[DFT-r2SCAN] trigonal Sc2Pd4Sn3 (P-3m1): ρλ along the worst axis = 22.4 ×10⁻¹⁶ Ω m²